First-principles data

GGA-PBE gives TiSiC2 (P63mc) a volume of the conventional unit cell of 94.47 Å³ and a number of formula units Z of 2. r2SCAN meta-GGA gives BiBa2SbO6 (#148) a unit cell volume (hexagonal axes) of 471.6 Å³ and a number of atoms in the cell of 30. r2SCAN+D3(BJ) gives AlGa5P3N3 (#156) a cell volume (12 atoms) of 185.0 Å³ and a volume per atom of 15.42 Å³. PET-OMat-S (machine-learned potential) gives magnesium cadmium zinc oxide (Mg4CdZnO6) (#164) a unit cell volume of 124.7 Å³, a number of formula units Z of 1 and a volume per atom of 10.39 Å³. LC-ωPBE gives BeZnSi2SbP3 (P1) a volume of the unit cell (Z = 1) of 151.5 Å³ and a volume per atom of 18.94 Å³. MACE-MPA-0 (machine-learned potential) gives LiNaTeO4 (#82) (remark: doubtful: it relaxed to a cell whose proportions differ from the given one's by over 8%) a unit cell volume of 239.6 Å³ and a number of atoms in the cell of 14. r2SCAN meta-GGA predicts that Ga4Zr8BC3 (#166) has a volume of the conventional unit cell (hexagonal axes, 48 atoms) of 822.0 Å³ and a volume per atom of 17.12 Å³. r2SCAN meta-GGA gives Al3Ga3Cu2TeS9 (#1) a unit-cell volume of 379.3 Å³ and a number of atoms in the cell of 18.